Simulation summary

Q: What does DFT (r2SCAN) give for Bi2Mg4FrSb (P4/mmm)?
A: The r2SCAN E_g w/o SOC is 1.22 eV.

Q: What does DFT (r2SCAN) give for rhombohedral alite (Ca3SiO5)?
A: The r2SCAN E_g w/o SOC is 4.29 eV.

Task: estimate the DFT (r2SCAN) result for Zn3K2F8 (C2/m).
Answer: r2SCAN E_g w/o SOC 4.96 eV

Q: What does DFT (r2SCAN) give for SnInNaF6 (P4_2nm)?
A: The r2SCAN E_g w/o SOC is 3.98 eV.

Q: What does DFT (r2SCAN) give for PaSr2Tl3Se6 (C2/m)?
A: The r2SCAN E_g w/o SOC is 1.43 eV.

Q: What does DFT (r2SCAN) give for C13H9ClN4OS (P-1)?
A: The r2SCAN E_g w/o SOC is 2.73 eV.

Task: estimate the DFT (r2SCAN) result for Sr3Ag2Sc2O5S2 (I4/mmm).
Answer: r2SCAN E_g w/o SOC 1.88 eV

Q: What does DFT (r2SCAN) give for AgSrSeBr (R-3m)?
A: The r2SCAN E_g w/o SOC is 1.96 eV.